Calculated properties

Cu2TiGa [No. 216] by DFT-r2SCAN => unit cell volume (Z = 4) 213.9 Å³
GaN by PBEsol+D3 => unit cell volume 45.44 Å³, number of atoms in the cell 4
MgSi2CN2 [No. 9] by DFT-r2SCAN => unit cell volume 252.2 Å³, number of formula units Z 4
ZrRhSb [No. 186] by DFT-r2SCAN => unit cell volume 119.5 Å³, number of atoms in the cell 6, volume per atom 19.92 Å³
CrTiTaO6 [No. 35] by r²SCAN+U => unit cell volume 386.3 Å³, number of atoms in the cell 36
Co6Zn2CdSi3 [Cmmm] by DFT (LDA) => unit cell volume 264.5 Å³, number of atoms in the cell 24
ordered La6Al0.5Ga0.5As [No. 139] by PET-OMat-S (machine-learned potential) => unit cell volume 943.2 Å³, number of atoms in the cell 32, volume per atom 29.47 Å³
Zn5Sn [R32] by PET-OMAD-S (machine-learned potential) => unit cell volume (hexagonal axes, Z = 3) 312.4 Å³